compound	space group	functional	result
Ni2Si7P7	C2	PBE	conventional cell volume (Z = 2) 575.7 Å³
W2Fe3Co	R-3m	r²SCAN	conventional cell volume (hexagonal axes, Z = 3) 227.7 Å³
orthorhombic Cl4Cu2KLi	No. 23	r²SCAN+rVV10	conventional cell volume 361.1 Å³; number of atoms in the cell 16
orthorhombic BaLaO4Sc	No. 36	PBE	conventional cell volume 446.0 Å³; number of formula units Z 4
tetragonal CMoNNb	No. 123	PET-OMat-S (machine-learned potential)	conventional cell volume 42.92 Å³; number of formula units Z 1
Ga3AlN3As	P3m1	LDA	conventional cell volume (Z = 1) 107.0 Å³
MgO	F-43m	PBEsol	conventional cell volume (8 atoms) 96.08 Å³
monoclinic Ag2F8MnPb	No. 10	r²SCAN+U	conventional cell volume (Z = 1) 175.3 Å³; volume per atom 14.61 Å³